First-principles data

HoMgSn (I4/mmm); r²SCAN; small-sphere absorption in water over the 400–700 nm range 14 μm²/μm³; small-sphere absorption in water over the 700–1350 nm range 7.1 μm²/μm³